Computed values

r2SCAN gives Au3NiPt3Sn (No. 38) a unit cell volume (Z = 2) of 260.2 Å³.
SevenNet-l3i5 (machine-learned potential) gives CuZrF6 (P21/c) a unit cell volume of 237.0 Å³ and a number of formula units Z of 2.
r2SCAN+rVV10 predicts that K2Na3At5 (C2/m) has a cell volume of 817.4 Å³ and a number of atoms in the cell of 20.
r2SCAN gives AgIn (No. 164) a conventional cell volume (Z = 2) of 85.03 Å³.
PBEsol predicts that Br6CaK2Pb (No. 225) has a cell volume (40 atoms) of 1515 Å³.
r2SCAN predicts that CdSiAsP (Cc) has a cell volume V of 360.5 Å³ and a number of formula units Z of 4.
PBEsol predicts that HgPbSeTe (No. 10) has a conventional cell volume (8 atoms) of 223.5 Å³.
RPBE gives B1 FNa a cell volume of 113.2 Å³ and a number of atoms in the cell of 8.
r2SCAN predicts that K3CoF6 (Fm-3m) has a unit cell volume (40 atoms) of 628.0 Å³ and a volume per atom of 15.70 Å³.
MACE-MPA-0 (machine-learned potential) predicts that NbO6PbSr2 (No. 123) has a cell volume of 153.9 Å³, a number of formula units Z of 1 and a volume per atom of 15.39 Å³.
BEEF-vdW predicts that LaPRu (No. 62) has a conventional cell volume (12 atoms) of 251.3 Å³.
PET-OMat-S (machine-learned potential) gives Fe2Ni2Ru (No. 107) a cell volume of 117.9 Å³ and a number of formula units Z of 2.